Calculated properties

1. BaSr3H4P4 (Imm2): PET-MAD-S 1.6 (machine-learned potential) unit cell volume (24 atoms) 548.9 Å³
2. Zn₂GeO₄ (I4̄2m): PBEsol cell volume 183.6 Å³, number of formula units Z 2